First-principles data

Within PBE, for the best-conducting or the mean polarisation, tetragonal intermetallic Ta3Be2 [P4/mbm] (wavelength: 633, thickness: 10) is found to have an energy of the first plasmon for the polarisation of highest conductivity or averaged over polarisations of 20.24 eV. Within PBEsol, for the best-conducting or the mean polarisation, cubic titanium tin carbide (Ti3SnC) [Pm-3m] (wavelength: 450, thickness: 10) is found to have an energy of the first plasmon for the polarisation of highest conductivity or averaged over polarisations of 18.00 eV. orthorhombic calcium nickel silicide (CaNiSi) [Pnma] was studied in r²SCAN+rVV10, for the best-conducting or the mean polarisation, where its energy of the first plasmon for the polarisation of highest conductivity or averaged over polarisations equals 15.21 eV. trigonal lithium aluminum nitride (Li8AlN) [P3m1] (wavelength: 800, thickness: 10) was studied in r²SCAN, for the best-conducting or the mean polarisation, where its energy of the first plasmon for the polarisation of highest conductivity or averaged over polarisations equals 5.44 eV. Within r²SCAN, for the best-conducting or the mean polarisation, trigonal Au2Sb4Te3 [P-3m1] (remark: above a zero of ε1 at 0.43 eV that is too damped to count) is found to have an energy of the first plasmon for the polarisation of highest conductivity or averaged over polarisations of 16.48 eV. Within r²SCAN, for the best-conducting or the mean polarisation, trigonal hafnium zirconium lead carbide (Hf3ZrPb2C2) [P3m1] is found to have an energy of the first plasmon for the polarisation of highest conductivity or averaged over polarisations of 8.05 eV. Within r²SCAN+rVV10, for the best-conducting or the mean polarisation, rhombohedral lithium fluoride (Li7F) [R-3m] (wavelength: 633, thickness: 10) is found to have an energy of the first plasmon for the polarisation of highest conductivity or averaged over polarisations of 6.44 eV. Within r²SCAN, for the best-conducting or the mean polarisation, tetragonal lithium aluminum germanide (Li2AlGe3) [P-4m2] (remark: above a zero of ε1 at 1.03 eV that is too damped to count) is found to have an energy of the first plasmon for the polarisation of highest conductivity or averaged over polarisations of 15.13 eV. Within PBE, for the best-conducting or the mean polarisation, trigonal YSiBr [P-3m1] (wavelength: 633, thickness: 10) is found to have an energy of the first plasmon for the polarisation of highest conductivity or averaged over polarisations of 15.74 eV. tetragonal intermetallic K2BaMgPt [P4/nmm] was studied in r²SCAN, for the best-conducting or the mean polarisation, where its energy of the first plasmon for the polarisation of highest conductivity or averaged over polarisations equals 6.12 eV. Within r²SCAN, for the best-conducting or the mean polarisation, tetragonal Cs2SeI4 [I4/mmm] (wavelength: 633, thickness: 10) is found to have an energy of the first plasmon for the polarisation of highest conductivity or averaged over polarisations of 2.01 eV and a photon energy at which the interband ε2 reaches 1 for the best-conducting or the mean polarization of 5.53 eV. Within r²SCAN, for the best-conducting or the mean polarisation, trigonal tantalum molybdenum sulfide (Ta2MoS6) [P3m1] is found to have an energy of the first plasmon for the polarisation of highest conductivity or averaged over polarisations of 22.23 eV.